DFT results

At the PET-OMat-S (machine-learned potential) level, tetragonal Mn6In2N [No. 123] shows a bulk modulus B of 46 GPa.